Compound; Space group; Functional; Result
SrPd₅P₃; Cmcm, #63; a learned potential, quasi-harmonic to first order, on a structure that the potential relaxed and DFT didn't; MLIP-predicted c-axis CTE at 300 K 7.3 ×10⁻⁶ K⁻¹
antiperovskite SrPt₃P; -; r2SCAN meta-GGA; "maximum phonon frequency ω_max at the Gamma point (no NAC) 429 1/cm; frequency of the lowest-lying optical mode 9 1/cm; frequency ω for in-phase motion of strontium and its periodic copies 134 1/cm"